YScIn2N4 (P4mm); LC-ωPBE; cell volume V (Z = 1): 100.0 Å³
Sr2TiGeO6 (Fm-3m); MACE-MPA-0 (machine-learned potential); cell volume V (40 atoms): 470.4 Å³; volume per atom: 11.76 Å³